| formula | symmetry | method | excess of the least direct gap over the band gap by DD-r2SCANH [eV] |
|---|---|---|---|
| anhydrite (CaSO4) | Cmcm | DD-r2SCANH | 0.52 |
| Ga2Si2O7 | C2/c | DD-r2SCANH with spin-orbit coupling | 0.00 |
| Ba2Cu2HfS5 | C2/m | DD-r2SCANH with spin-orbit coupling | 0.29 |
| CaBeF4 | I4_1/a | DD-r2SCANH | 0.02 |
| GeS2 | Pmc2_1 | DD-r2SCANH with spin-orbit coupling | 0.00 |
| δ-AlO(OH) | Pmn2_1 | DD-r2SCANH | 0.00 |
| BaZrCl6 | R-3 | DD-r2SCANH with spin-orbit coupling | 0.13 |
| Al4SbAs3 | Pmn2_1 | DD-r2SCANH with spin-orbit coupling | 0.00 |